Compound  Space group  Method  ZT_max (n-type, T = 900 K, κph scaled from 300 K)
ZnO  F-43m  derived from AMSET without the carriers' screening of phonons (r2SCAN's bands fitted to HSE06's, with spin-orbit coupling), and from the phonons' Boltzmann equation (r2SCAN)  0.022